Within SevenNet-0 (machine-learned potential), rhombohedral Bi₂LaNaO₆ in R3 is found to have a lowest optical phonon at the zone centre (negative if imaginary) of 94.83 cm⁻¹.
tetragonal AcCl₄Li in I4₁/a was studied in r2SCAN+rVV10 shifted to the HSE06 gap, where its onset of direct absorption at 1 per μm equals 6.96 eV, its calculated onset above band gap equals 0.07 eV, its onset of direct absorption at 10 per μm equals 7.01 eV, its direct absorption at 589 nm equals 0.00 per μm and its efficiency of an ideal solar cell 0.5 μm thick by direct absorption equals 0.0 %.
Within r2SCAN+rVV10, F-43m GaSb(100) on I-42d CuInTe2(001), fit 2 is found to have a work of separation of 1.93 J/m², a shortest distance across of 2.52 Å and an interface dipole of -0.588 eV.
Within r2SCAN with HSE06 band edges, Al on Mg's site in Mg2TiO4 in P4122 (site 4a at 0 0.25 0, in the growth that favours it most) (remark: further charges may be stable) is found to have a formation energy with Fermi level in mid gap of -1.38 eV.